At the r2SCAN level, Sr2NiGe3 (#69) shows an enthalpy of formation of -0.62 eV/atom.